Simulation summary

With r2SCAN, we obtain for orthorhombic intermetallic MgPd3Ga [Cmcm] a convex hull distance ΔE_hull of 54 meV per atom, an energy of cohesion of 4.01 eV atom⁻¹, a DOS at EF of 0.37 per eV per atom, a bare electronic specific heat coefficient γ of 4.30 mJ/(mol K²) and a mass density of 9.26 g/cm^3.

With r2SCAN, we obtain for Sr3Al2Ge3 [Cmcm] a convex hull distance ΔE_hull of 30 meV per atom, an energy of cohesion of 3.59 eV atom⁻¹, a DOS at EF of 0.09 per eV per atom, a bare electronic specific heat coefficient γ of 1.68 mJ/(mol K²) and a mass density of 4.30 g/cm^3.

With r2SCAN, we obtain for monoclinic intermetallic Cu5Sn [C2] a convex hull distance ΔE_hull of 51 meV per atom, an energy of cohesion of 3.74 eV atom⁻¹, a DOS at EF of 0.28 per eV per atom, a bare electronic specific heat coefficient γ of 4.02 mJ/(mol K²), a mass density of 9.20 g/cm^3 and a SOC-corrected formation energy of 0.052 eV atom⁻¹.

Calculations on orthorhombic intermetallic Zr5Al [Cmmm] with r2SCAN yield a convex hull distance ΔE_hull of 37 meV per atom, an energy of cohesion of 5.51 eV atom⁻¹, a DOS at EF of 1.12 per eV per atom, a bare electronic specific heat coefficient γ of 15.90 mJ/(mol K²) and a mass density of 6.12 g/cm^3.

Calculations on monoclinic intermetallic Fe6RhIr3 [P21/m] with r2SCAN yield a convex hull distance ΔE_hull of 17 meV per atom, an energy of cohesion of 5.66 eV atom⁻¹, a DOS at EF of 0.44 per eV per atom, a bare electronic specific heat coefficient γ of 10.3 mJ/(mol K²), a mass density of 12.74 g/cm^3 and a SOC-corrected formation energy of -0.173 eV atom⁻¹.

Calculations on Pu2Rh3Al [R-3m] with r2SCAN yield a convex hull distance ΔE_hull of 0.0 meV per atom, an energy of cohesion of 5.24 eV atom⁻¹, a DOS at EF of 0.64 per eV per atom, a bare electronic specific heat coefficient γ of 9.12 mJ/(mol K²), a mass density of 12.87 g/cm^3 and a SOC-corrected formation energy of -0.862 eV atom⁻¹.

Calculations on tetragonal cobalt copper germanide (CoCuGe) [P4/nmm] with r2SCAN yield a convex hull distance ΔE_hull of 109 meV per atom, an energy of cohesion of 4.13 eV atom⁻¹, a DOS at EF of 0.31 per eV per atom, a bare electronic specific heat coefficient γ of 2.19 mJ/(mol K²) and a mass density of 8.41 g/cm^3.

Calculations on rhombohedral NiCr3(SO4)6 [R3] with r2SCAN yield a convex hull distance ΔE_hull of 10 meV per atom, an energy of cohesion of 4.58 eV atom⁻¹, a DOS at EF of 0.33 per eV per atom, a bare electronic specific heat coefficient γ of 26.5 mJ/(mol K²) and a mass density of 3.13 g/cm^3.

Calculations on monoclinic scandium gold silicide (ScAuSi) [P21/m] with r2SCAN yield a convex hull distance ΔE_hull of 12 meV per atom, an energy of cohesion of 4.83 eV atom⁻¹, a DOS at EF of 0.14 per eV per atom, a bare electronic specific heat coefficient γ of 1.02 mJ/(mol K²), a mass density of 8.62 g/cm^3 and a SOC-corrected formation energy of -0.817 eV atom⁻¹.

With r2SCAN, we obtain for hexagonal zirconium cobalt arsenide (Zr6CoAs2) [P-62m] a convex hull distance ΔE_hull of 11 meV per atom, an energy of cohesion of 5.74 eV atom⁻¹, a DOS at EF of 0.78 per eV per atom, a bare electronic specific heat coefficient γ of 16.47 mJ/(mol K²) and a mass density of 7.21 g/cm^3.

With r2SCAN, we obtain for hexagonal yttrium iron nitride (Y2Fe17N3) [P63/mmc] a convex hull distance ΔE_hull of 114 meV per atom, an energy of cohesion of 4.90 eV atom⁻¹, a DOS at EF of 0.41 per eV per atom, a bare electronic specific heat coefficient γ of 21.3 mJ/(mol K²) and a mass density of 7.09 g/cm^3.

With r2SCAN, we obtain for YRhZn [Pnma] a convex hull distance ΔE_hull of 0.0 meV per atom, an energy of cohesion of 4.43 eV atom⁻¹, a DOS at EF of 0.48 per eV per atom, a bare electronic specific heat coefficient γ of 3.42 mJ/(mol K²) and a mass density of 7.62 g/cm^3.

With r2SCAN, we obtain for tetragonal intermetallic VWMo [I4mm] a convex hull distance ΔE_hull of 0.0 meV per atom, an energy of cohesion of 6.21 eV atom⁻¹, a DOS at EF of 0.38 per eV per atom, a bare electronic specific heat coefficient γ of 2.70 mJ/(mol K²), a mass density of 12.33 g/cm^3 and a SOC-corrected formation energy of -0.108 eV atom⁻¹.

Calculations on tetragonal calcium palladium gallium silicide (Ca2Pd4Ga3Si) [P-4m2] with r2SCAN yield a convex hull distance ΔE_hull of 41 meV per atom, an energy of cohesion of 4.12 eV atom⁻¹, a DOS at EF of 0.51 per eV per atom, a bare electronic specific heat coefficient γ of 12.1 mJ/(mol K²) and a mass density of 6.69 g/cm^3.

Calculations on orthorhombic intermetallic Cu3Au2Zn3 [Pmmm] with r2SCAN yield a convex hull distance ΔE_hull of 15 meV per atom, an energy of cohesion of 3.01 eV atom⁻¹, a DOS at EF of 0.28 per eV per atom, a bare electronic specific heat coefficient γ of 5.20 mJ/(mol K²), a mass density of 11.72 g/cm^3 and a SOC-corrected formation energy of -0.149 eV atom⁻¹.

Calculations on rhombohedral rubidium bismuth plutonium sulfide (Rb3BiPu3S8) [R-3m] with r2SCAN+rVV10 yield a convex hull distance ΔE_hull of 1 meV per atom, an energy of cohesion of 4.38 eV atom⁻¹, a DOS at EF of 0.60 per eV per atom, a bare electronic specific heat coefficient γ of 21.1 mJ/(mol K²), a mass density of 5.44 g/cm^3 and a SOC-corrected formation energy of -1.634 eV atom⁻¹.

With r2SCAN, we obtain for orthorhombic intermetallic Y6Pd5Zn [Cmmm] a convex hull distance ΔE_hull of 34 meV per atom, an energy of cohesion of 4.69 eV atom⁻¹, a DOS at EF of 0.64 per eV per atom, a bare electronic specific heat coefficient γ of 18.1 mJ/(mol K²) and a mass density of 7.24 g/cm^3.

Calculations on hexagonal strontium manganese germanide (SrMn3Ge2) [P63/mmc] with r2SCAN yield a convex hull distance ΔE_hull of 58 meV per atom, an energy of cohesion of 3.58 eV atom⁻¹, a DOS at EF of 0.34 per eV per atom, a bare electronic specific heat coefficient γ of 4.80 mJ/(mol K²) and a mass density of 5.50 g/cm^3.

With r2SCAN+rVV10, we obtain for tetragonal potassium rhodium phosphide (KRhP) [P4/nmm] a convex hull distance ΔE_hull of 0.0 meV per atom, an energy of cohesion of 4.13 eV atom⁻¹, a DOS at EF of 0.52 per eV per atom, a bare electronic specific heat coefficient γ of 3.66 mJ/(mol K²) and a mass density of 3.61 g/cm^3.

Calculations on orthorhombic intermetallic Hf8Co3Pd [C222] with r2SCAN yield a convex hull distance ΔE_hull of 81 meV per atom, an energy of cohesion of 6.02 eV atom⁻¹, a DOS at EF of 0.62 per eV per atom, a bare electronic specific heat coefficient γ of 17.5 mJ/(mol K²), a mass density of 12.84 g/cm^3 and a SOC-corrected formation energy of -0.261 eV atom⁻¹.

With r2SCAN, we obtain for tetragonal nickel copper germanide (Ni15CuGe4) [P4/mmm] a convex hull distance ΔE_hull of 22 meV per atom, an energy of cohesion of 4.63 eV atom⁻¹, a DOS at EF of 0.70 per eV per atom, a bare electronic specific heat coefficient γ of 33.2 mJ/(mol K²) and a mass density of 9.34 g/cm^3.

With r2SCAN, we obtain for monoclinic intermetallic La8Co2Ir [C2/m] a convex hull distance ΔE_hull of 82 meV per atom, an energy of cohesion of 4.51 eV atom⁻¹, a DOS at EF of 0.94 per eV per atom, a bare electronic specific heat coefficient γ of 24.3 mJ/(mol K²), a mass density of 6.81 g/cm^3 and a SOC-corrected formation energy of -0.142 eV atom⁻¹.

With r2SCAN, we obtain for hexagonal intermetallic Ag6InBi [P-6m2] a convex hull distance ΔE_hull of 58 meV per atom, an energy of cohesion of 2.71 eV atom⁻¹, a DOS at EF of 0.27 per eV per atom, a bare electronic specific heat coefficient γ of 5.12 mJ/(mol K²), a mass density of 10.33 g/cm^3 and a SOC-corrected formation energy of 0.040 eV atom⁻¹.

Calculations on ZrWB2 [Amm2] with r2SCAN yield a convex hull distance ΔE_hull of 145 meV per atom, an energy of cohesion of 7.16 eV atom⁻¹, a DOS at EF of 0.18 per eV per atom, a bare electronic specific heat coefficient γ of 1.68 mJ/(mol K²), a mass density of 10.53 g/cm^3 and a SOC-corrected formation energy of -0.642 eV atom⁻¹.

Calculations on monoclinic intermetallic Ti4AuZn5 [C2/m] with r2SCAN yield a convex hull distance ΔE_hull of 83 meV per atom, an energy of cohesion of 3.20 eV atom⁻¹, a DOS at EF of 0.59 per eV per atom, a bare electronic specific heat coefficient γ of 14.0 mJ/(mol K²), a mass density of 7.68 g/cm^3 and a SOC-corrected formation energy of -0.255 eV atom⁻¹.

With r2SCAN, we obtain for tetragonal rubidium copper fluoride (Rb3Cu2F6) [I4/mmm] a convex hull distance ΔE_hull of 87 meV per atom, an energy of cohesion of 3.74 eV atom⁻¹, a DOS at EF of 0.18 per eV per atom, a bare electronic specific heat coefficient γ of 4.6 mJ/(mol K²) and a mass density of 4.49 g/cm^3.

Calculations on tetragonal strontium americium vanadium oxide (SrAm3V4O16) [P-4m2] with r2SCAN yield a convex hull distance ΔE_hull of 0.0 meV per atom, an energy of cohesion of 5.99 eV atom⁻¹, a DOS at EF of 0.39 per eV per atom, a bare electronic specific heat coefficient γ of 22.3 mJ/(mol K²), a mass density of 6.22 g/cm^3 and a SOC-corrected formation energy of -2.990 eV atom⁻¹.

Calculations on Rb3Y2ZrS6 [C2/m] with r2SCAN+rVV10 yield a convex hull distance ΔE_hull of 39 meV per atom, an energy of cohesion of 4.98 eV atom⁻¹, a DOS at EF of 0.39 per eV per atom, a bare electronic specific heat coefficient γ of 10.9 mJ/(mol K²) and a mass density of 3.87 g/cm^3.

With r2SCAN, we obtain for Ti4Zn2In5 [P2/m] a convex hull distance ΔE_hull of 44 meV per atom, an energy of cohesion of 3.29 eV atom⁻¹, a DOS at EF of 0.31 per eV per atom, a bare electronic specific heat coefficient γ of 8.1 mJ/(mol K²) and a mass density of 7.26 g/cm^3.

With r2SCAN, we obtain for tetragonal ordered CaPt2Sn0.5Si1.5 [P-4m2] a convex hull distance ΔE_hull of 45 meV per atom, an energy of cohesion of 5.34 eV atom⁻¹, a DOS at EF of 0.37 per eV per atom, a bare electronic specific heat coefficient γ of 4.35 mJ/(mol K²), a mass density of 9.55 g/cm^3 and a SOC-corrected formation energy of -0.908 eV atom⁻¹.

Calculations on Ni9Zn2Ga [P4/mmm] with r2SCAN yield a convex hull distance ΔE_hull of 16 meV per atom, an energy of cohesion of 4.13 eV atom⁻¹, a DOS at EF of 0.65 per eV per atom, a bare electronic specific heat coefficient γ of 18.4 mJ/(mol K²) and a mass density of 9.13 g/cm^3.

Calculations on tetragonal indium tin selenide (In2SnSe) [I-42d] with r2SCAN+rVV10 yield a convex hull distance ΔE_hull of 54 meV per atom, an energy of cohesion of 3.15 eV atom⁻¹, a DOS at EF of 0.002 per eV per atom, a bare electronic specific heat coefficient γ of 0.024 mJ/(mol K²), a mass density of 5.45 g/cm^3 and a SOC-corrected formation energy of -0.283 eV atom⁻¹.